Simulation summary

Task: estimate the DFT (r2SCAN) result for orthorhombic CuAuSb2 (Amm2).
Answer: single-crystal elastic constant C11 120 GPa, single-crystal elastic constant C12 72.2 GPa, single-crystal elastic constant C13 39.1 GPa, single-crystal elastic constant C22 108 GPa, single-crystal elastic constant C23 60.0 GPa and single-crystal elastic constant C33 72.6 GPa